{"formula": "Cd3ZnN", "sg": "Pm-3m", "xc": "SCAN", "cell volume (5 atoms) [Å³]": 94.96}
{"formula": "tetragonal LaNi2SiSn", "sg": "No. 107", "xc": "DFT-PBE", "cell volume [Å³]": 187.5, "number of atoms in the cell": 10, "volume per atom [Å³]": 18.75}
{"formula": "tetragonal NiRu4Zr5", "sg": "No. 123", "xc": "PET-OMat-S (machine-learned potential)", "cell volume [Å³]": 173.1, "number of atoms in the cell": 10}
{"formula": "Ba2SeI2", "sg": "Pnma", "xc": "DFT-r2SCAN", "cell volume [Å³]": 816.4, "number of formula units Z": 4, "volume per atom [Å³]": 40.82}
{"formula": "PbCdSSe", "sg": "P63mc", "xc": "HISS", "cell volume [Å³]": 254.5, "number of atoms in the cell": 8}
{"formula": "tetragonal CdTe4Zn3", "sg": "No. 115", "xc": "MACE-MPA-0 (machine-learned potential)", "cell volume [Å³]": 251.7, "number of atoms in the cell": 8}
{"formula": "rhombohedral Cs", "sg": "No. 166", "xc": "PET-OMAD-S (machine-learned potential)", "cell volume (hexagonal axes, 3 atoms) [Å³]": 342.2, "volume per atom [Å³]": 114.1}
{"formula": "HfAuAl", "sg": "R3m", "xc": "DFT-r2SCAN", "cell volume (hexagonal axes, 27 atoms) [Å³]": 519.8}